4Hc-tantalum(IV) selenide was studied in PBE+D3(BJ), where its volume of the conventional unit cell (12 atoms) equals 251.7 Å³. Ni2SnBr6 (space group P-31c, trigonal) was studied in r2SCAN+rVV10, where its conventional cell volume equals 495.4 Å³ and its number of formula units Z equals 2. Ir2Ni8Zn (space group C2/m, monoclinic) was studied in PBEsol, where its volume of the unit cell equals 247.8 Å³, its number of atoms in the cell equals 22 and its volume per atom equals 11.27 Å³. Zr2SOH2Br2 (space group Pm) was studied in HSE06+D3, where its cell volume (Z = 1) equals 138.0 Å³. Pd15WSe32 (space group P-1) was studied in r2SCAN, where its conventional cell volume equals 997.9 Å³, its number of formula units Z equals 1 and its volume per atom equals 20.79 Å³. Zr3Rh2PdAl3 (space group P-62m, hexagonal) was studied in PBEsol, where its conventional cell volume equals 153.1 Å³ and its number of atoms in the cell equals 9. BC8 elemental silicon was studied in HSE06, where its unit-cell volume equals 289.6 Å³, its number of atoms in the cell equals 16 and its volume per atom equals 18.10 Å³. Pb2ZnSSe2 (space group Imm2) was studied in MACE-MPA-0 (machine-learned potential), where its cell volume equals 303.4 Å³, its number of atoms in the cell equals 12 and its volume per atom equals 25.29 Å³. Within PBEsol, TiVMoIr (space group F-43m, cubic) is found to have a unit cell volume of 226.4 Å³, a number of formula units Z of 4 and a volume per atom of 14.15 Å³. Within rev-vdW-DF2, H2AlCl5 (space group P1) is found to have a cell volume V (8 atoms) of 181.4 Å³. Within r2SCAN, Nb2PtZn3 (space group P63/mmc, hexagonal) is found to have a cell volume V of 180.6 Å³ and a number of formula units Z of 2. wurtzite ZnS (space group P63mc) was studied in PBE+D3, where its unit cell volume equals 78.00 Å³ and its number of atoms in the cell equals 4.